First-principles data

| crystal | space group | method | unit cell volume (hexagonal axes, 12 atoms) [Å³] | volume per atom [Å³] |
|---|---|---|---|---|
| SnPbSeTe | No. 160 | CHGNet 0.3.0 (machine-learned potential) | 375.7 | 31.31 |